According to r²SCAN, neutral V_Ti in TiNb₂Al₂ [P4/mbm] (30-atom simulation cell) has a density of states within about 0.4 eV of the Fermi level of 0.765 states/eV per atom.